{"compound": "NbMnRuZn", "space_group": "F-43m, #216", "method": "DFT (r2SCAN)", "volume scaling exponent of the magnetic moment": 0.97, "bulk modulus (K) [GPa]": 169}
{"compound": "Zr4Au3In", "space_group": "P4/mmm, #123", "method": "DFT (r2SCAN)", "volume scaling exponent of the magnetic moment": 4.98, "bulk modulus (K) [GPa]": 115}
{"compound": "BaScBi", "space_group": "I4/mmm, #139", "method": "r2SCAN+rVV10", "volume scaling exponent of the magnetic moment": 0.23, "bulk modulus (K) [GPa]": 37.9}
{"compound": "Sc6CoAl2", "space_group": "P-62m, #189", "method": "DFT (r2SCAN)", "volume scaling exponent of the magnetic moment": 0.54, "bulk modulus (K) [GPa]": 73.6}